- BeBr2 (Ibam): PBE0 unit cell volume 424.4 Å³, number of formula units Z 4